LiPtAsO$_{5}$ (No. 2) by HSE06 -> free path beyond which half of the heat is carried at 300 K by the Boltzmann equation in HSE06 82.1 nm, share of the heat-carrying phonons' scattering that is by four-phonon collisions at 300 K by the Boltzmann equation in HSE06 3.5 %